Computed values

When electrons in AgGaP2S6 (C2) is calculated with r2SCAN + spin-orbit coupling, the thermopower S with 1e+18 carriers/cm³ at room temperature is -377 μV K⁻¹, the thermopower S with 1e+19 carriers/cm³ at room temperature is -190 μV K⁻¹, the thermopower S with 1e+20 carriers/cm³ at room temperature is -61 μV K⁻¹ and the thermopower S with 1e+21 carriers/cm³ at room temperature is -53 μV K⁻¹.
When Sc2Co5P3 (Cmc21) is calculated with r²SCAN, the ρλ product along the least favorable axis is 122 ×10⁻¹⁶ Ω m² and the spin polarization of the current is 31 %.